r2SCAN gives monoclinic CaPdGa<sub>11</sub> in C2/m, monoclinic a colour parameter L* of 91, a redness (a*) of 0.00, a b* (CIELAB color) of 0.00 and a C* (CIELAB color) of 0.00.
r2SCAN+rVV10 predicts that GaBi2 in P6/mmm has a colour parameter L* of 86, a redness (a*) of 8, a b* (CIELAB color) of 1 and a C* (CIELAB color) of 8.
r2SCAN gives tetragonal Y<sub>2</sub>Ru<sub>3</sub>IrGe<sub>4</sub> in P-4m2, tetragonal a colour parameter L* of 73, a redness (a*) of -5, a b* (CIELAB color) of 6 and a C* (CIELAB color) of 8.
r2SCAN gives HfTiN in C2/m a colour parameter L* of 73, a redness (a*) of 0.00, a b* (CIELAB color) of 2 and a C* (CIELAB color) of 2.
r2SCAN predicts that NbWMo4 in Cmmm has a colour parameter L* of 80, a redness (a*) of 3, a b* (CIELAB color) of -2 and a C* (CIELAB color) of 3.
r2SCAN predicts that tetragonal NdGa<sub>2</sub>Al<sub>2</sub> in I4/mmm, tetragonal has a colour parameter L* of 81, a redness (a*) of 1, a b* (CIELAB color) of 1 and a C* (CIELAB color) of 1.
r2SCAN+rVV10 gives AuBiSb in C2 a colour parameter L* of 84, a redness (a*) of -1, a b* (CIELAB color) of 3 and a C* (CIELAB color) of 3.
r2SCAN gives tetragonal Zr<sub>5</sub>CuIn<sub>4</sub> in P4/mmm, tetragonal a colour parameter L* of 74, a redness (a*) of 1, a b* (CIELAB color) of 2 and a C* (CIELAB color) of 2.
r2SCAN predicts that tetragonal BaScPt<sub>2</sub>Al in I-4m2, tetragonal has a colour parameter L* of 75, a redness (a*) of 5, a b* (CIELAB color) of 15 and a C* (CIELAB color) of 16.
r2SCAN predicts that orthorhombic Ti<sub>4</sub>Ni<sub>2</sub>P<sub>3</sub> in Amm2, orthorhombic has a colour parameter L* of 76, a redness (a*) of 0.00, a b* (CIELAB color) of 2 and a C* (CIELAB color) of 2.
r2SCAN predicts that Au4GeP10 in R3m has a colour parameter L* of 71, a redness (a*) of 0.00, a b* (CIELAB color) of 1 and a C* (CIELAB color) of 1.
r2SCAN gives orthorhombic Zr<sub>4</sub>Ga<sub>3</sub>Al in Pmm2, orthorhombic a colour parameter L* of 70, a redness (a*) of 4, a b* (CIELAB color) of -2 and a C* (CIELAB color) of 4.